First-principles data

Task: estimate the DFT-r2SCAN result for double perovskite Sr2YOsO6.
Answer: mean vibrational wavenumber of the Sr sublattice 125 cm-1, mean vibrational wavenumber of the Y sublattice 211 cm-1, mean vibrational wavenumber of the Os sublattice 199 cm-1 and mean vibrational wavenumber of the O sublattice 402 cm-1

Task: estimate the DFT-r2SCAN result for BaY2F8 (P4/mmm).
Answer: mean vibrational wavenumber of the Ba sublattice 105 cm-1, mean vibrational wavenumber of the Y sublattice 191 cm-1 and mean vibrational wavenumber of the F sublattice 276 cm-1

Task: estimate the DFT-r2SCAN result for CuInSnS4 (Imma).
Answer: mean vibrational wavenumber of the Cu sublattice 106 cm-1, mean vibrational wavenumber of the In sublattice 122 cm-1, mean vibrational wavenumber of the Sn sublattice 134 cm-1 and mean vibrational wavenumber of the S sublattice 254 cm-1

Task: estimate the r2SCAN+rVV10 result for Bi5Ga3Cl12 (R-3c).
Answer: mean vibrational wavenumber of the Bi sublattice 71 cm-1, mean vibrational wavenumber of the Ga sublattice 193 cm-1 and mean vibrational wavenumber of the Cl sublattice 161 cm-1

Task: estimate the r2SCAN+rVV10 result for SiTeS (P21/c).
Answer: mean vibrational wavenumber of the Si sublattice 356 cm-1, mean vibrational wavenumber of the Te sublattice 99 cm-1 and mean vibrational wavenumber of the S sublattice 249 cm-1

Q: What does DFT-r2SCAN give for Rb2SnSi3O9 (P63/m)?
A: The mean vibrational wavenumber of the Rb sublattice is 82 cm-1, the mean vibrational wavenumber of the Sn sublattice is 219 cm-1, the mean vibrational wavenumber of the Si sublattice is 596 cm-1 and the mean vibrational wavenumber of the O sublattice is 500 cm-1.

Task: estimate the r2SCAN+rVV10 result for FrYbCl3 (Pm-3m).
Answer: mean vibrational wavenumber of the Fr sublattice 38 cm-1, mean vibrational wavenumber of the Yb sublattice 91 cm-1 and mean vibrational wavenumber of the Cl sublattice 138 cm-1

Task: estimate the r2SCAN+U result for Ni(BF4)F (C2/c).
Answer: mean vibrational wavenumber of the Ni sublattice 223 cm-1, mean vibrational wavenumber of the B sublattice 901 cm-1 and mean vibrational wavenumber of the F sublattice 354 cm-1

Task: estimate the r2SCAN+rVV10 result for hexagonal GaS.
Answer: mean vibrational wavenumber of the Ga sublattice 177 cm-1 and mean vibrational wavenumber of the S sublattice 267 cm-1

Task: estimate the r2SCAN+U result for CaFe3O(PO4)3 (P21/m).
Answer: mean vibrational wavenumber of the Ca sublattice 191 cm-1, mean vibrational wavenumber of the Fe sublattice 253 cm-1, mean vibrational wavenumber of the P sublattice 643 cm-1 and mean vibrational wavenumber of the O sublattice 504 cm-1

Task: estimate the DFT-r2SCAN result for B11 TiCu.
Answer: mean vibrational wavenumber of the Ti sublattice 232 cm-1 and mean vibrational wavenumber of the Cu sublattice 155 cm-1

Task: estimate the r2SCAN+U result for RbVF4·2H2O (C2/c).
Answer: mean vibrational wavenumber of the Rb sublattice 71 cm-1, mean vibrational wavenumber of the V sublattice 313 cm-1, mean vibrational wavenumber of the O sublattice 448 cm-1, mean vibrational wavenumber of the H sublattice 1701 cm-1 and mean vibrational wavenumber of the F sublattice 268 cm-1

Q: What does DFT-r2SCAN give for ZrSe (Pnma)?
A: The mean vibrational wavenumber of the Zr sublattice is 165 cm-1 and the mean vibrational wavenumber of the Se sublattice is 169 cm-1.

Q: What does DFT-r2SCAN give for MgIr2O6 (P42/mnm)?
A: The mean vibrational wavenumber of the Mg sublattice is 354 cm-1, the mean vibrational wavenumber of the Ir sublattice is 203 cm-1 and the mean vibrational wavenumber of the O sublattice is 500 cm-1.

Task: estimate the DFT-r2SCAN result for NH4CsF2 (Pnma).
Answer: mean vibrational wavenumber of the Cs sublattice 57 cm-1, mean vibrational wavenumber of the N sublattice 620 cm-1, mean vibrational wavenumber of the H sublattice 1719 cm-1 and mean vibrational wavenumber of the F sublattice 170 cm-1

Task: estimate the r2SCAN+U+rVV10 result for MnSn2(BO3)2 (C2/m).
Answer: mean vibrational wavenumber of the Mn sublattice 188 cm-1, mean vibrational wavenumber of the Sn sublattice 117 cm-1, mean vibrational wavenumber of the B sublattice 877 cm-1 and mean vibrational wavenumber of the O sublattice 473 cm-1